Simulation summary

* alpha-quartz silica, C(Si)–V(Si) complex: DFT-r2SCAN (remark: the host may rearrange around C_Si–v_Si(-1); C_Si–v_Si can rearrange into a lower defect) pair binding energy (positive if bound) for (C(Si)–V(Si))′ from C(Si)× + V(Si)′ 1.07 eV
* wurtzite aluminum nitride, Y(Al)–Y(Al) complex: DFT-HSE06 pair binding energy (positive if bound) for (Y(Al)–Y(Al))• from Y(Al)× + Y(Al)• -0.08 eV, pair binding energy (positive if bound) for (Y(Al)–Y(Al))× from Y(Al)× + Y(Al)× -0.14 eV, pair binding energy (positive if bound) for (Y(Al)–Y(Al))′ from Y(Al)× + Y(Al)× + e⁻ -0.01 eV
* hafnium oxide (Pca2_1), Y(Hf)–Y(Hf) complex: PBE0 (remark: the host may rearrange around Y_Hf–Y_Hf(+2); the host may rearrange around Y_Hf(+1)) pair binding energy (positive if bound) for (Y(Hf)–Y(Hf))•• from Y(Hf)• + Y(Hf)• 0.36 eV
* monoclinic zirconia, F(i)–H(i) complex: DFT-HSE06 (remark: F_i–H_i can rearrange into a lower defect; F_i(+1) can rearrange into a lower defect; F_i can rearrange into a lower defect) pair binding energy (positive if bound) for Fermi level at the host's own trapped hole's level -0.06 eV
* beta-Ga2O3 (C2/m), Fe on Ga's site next to S on O's site: DFT-HSE06 (remark: Fe_Ga–S_O(+5) may not be converged; the host may rearrange around Fe_Ga–S_O(+5); S_O(+4) may not be converged; the host may rearrange around S_O(+4)) pair binding energy (positive if bound) for (Fe(Ga)–S(O))••••• from Fe(Ga)• + S(O)•••• 0.25 eV
* sphalerite zinc telluride, Cl(Te)–Cl(Te) complex: DFT-r2SCAN pair binding energy (positive if bound) for (Cl(Te)–Cl(Te))•• from Cl(Te)• + Cl(Te)• -0.21 eV